DFT results

We ran DFT-r2SCAN on Y2Nb4Al3C3 (C2/c) and found that its magnetization M is 0.06 Bohr magnetons per atom. When Mg2PuOsO8 (Cmmm) is calculated with DFT-r2SCAN, the magnetization M is 0.00 Bohr magnetons per atom. We ran r2SCAN+U on Na2CrCl6 (P21/c) and found that its magnetization M is 0.22 Bohr magnetons per atom. We ran DFT-r2SCAN on Ta3NiB3 (Cmcm) and found that its magnetization M is 0.00 Bohr magnetons per atom. We ran r2SCAN+U on CuCrTaO6 (P4_2nm) and found that its magnetization M is 0.00 Bohr magnetons per atom. When Cs2NbTe3 (Cmcm) is calculated with r2SCAN+rVV10, the magnetization M is 0.17 Bohr magnetons per atom. We ran HSE06+D3 on Pb2UO5 (Immm) and found that its magnetization M is 0.00 Bohr magnetons per atom. We ran r2SCAN+rVV10 on ZnSiSb2 (I-42d) and found that its magnetization M is 0.00 Bohr magnetons per atom. We ran DFT-r2SCAN on MnCu7 (C2/m) and found that its magnetization M is 0.00 Bohr magnetons per atom. We ran DFT-r2SCAN on SrNb(BO3)2 (P-1) and found that its magnetization M is 0.10 Bohr magnetons per atom. When LaNb2O6 (C2/m) is calculated with DFT-r2SCAN, the magnetization M is 0.00 Bohr magnetons per atom. When Zr2SiAsSe2 (P-4m2) is calculated with r2SCAN+rVV10, the magnetization M is 0.00 Bohr magnetons per atom. We ran DFT-r2SCAN on ZrFeCo (Imma) and found that its magnetization M is 0.93 Bohr magnetons per atom. We ran r2SCAN+rVV10 on K2TaBr2Cl4 (C2/m) and found that its magnetization M is 0.00 Bohr magnetons per atom. We ran DFT-r2SCAN on Hf3Sn2N2 (P-3m1) and found that its magnetization M is 0.00 Bohr magnetons per atom. We ran r2SCAN+rVV10 on Na2TeI6 (P-31m) and found that its magnetization M is 0.00 Bohr magnetons per atom. When Pt3Si (Cmcm) is calculated with DFT-r2SCAN, the magnetization M is 0.00 Bohr magnetons per atom. When SrCo2As2 (I4/mmm) is calculated with DFT-r2SCAN, the magnetization M is 0.00 Bohr magnetons per atom. We ran DFT-r2SCAN on Ni9AlGe2 (P4/mmm) (remark: the magnetic order is undecided) and found that its magnetization M is 0.12 Bohr magnetons per atom. We ran r2SCAN+rVV10 on BNH (P2_1/c) and found that its magnetization M is 0.00 Bohr magnetons per atom. When Cu3TcBr2F6 (C2/m) is calculated with DFT-r2SCAN, the magnetization M is 0.17 Bohr magnetons per atom. We ran DFT-r2SCAN on HfNb3Re2B4 (Amm2) and found that its magnetization M is 0.00 Bohr magnetons per atom. We ran DFT-r2SCAN on Zr2AlC MAX phase and found that its magnetization M is 0.00 Bohr magnetons per atom. We ran r2SCAN+U on Cs2RbMo3F12 (R-3m) and found that its magnetization M is 0.17 Bohr magnetons per atom. When Ce2NCl3 (Ibam) is calculated with r2SCAN+U, the magnetization M is 0.00 Bohr magnetons per atom. When EuPtAl2 (Cmcm) is calculated with HSE12s, the magnetization M is 1.81 Bohr magnetons per atom. When Sc4CoRh2Zn (R-3m) is calculated with DFT-r2SCAN, the magnetization M is 0.00 Bohr magnetons per atom. When (NO)(AsF6) (nitrosonium hexafluoroarsenate) (I2_13) is calculated with r2SCAN+rVV10, the magnetization M is 0.00 Bohr magnetons per atom. When Ti2Mn3Al (P6_3/mmc) is calculated with DFT-r2SCAN, the magnetization M is 0.00 Bohr magnetons per atom. When Gd2SCl4 (C2/c) is calculated with DFT-HSE06, the magnetization M is 2.00 Bohr magnetons per atom. We ran r2SCANh on Ga7Al8BAs8P8 (P1) and found that its magnetization M is 0.00 Bohr magnetons per atom. We ran DFT-r2SCAN on Sr3Mo2Al3 (Cmcm) (remark: the magnetic order is undecided) and found that its magnetization M is 0.02 Bohr magnetons per atom.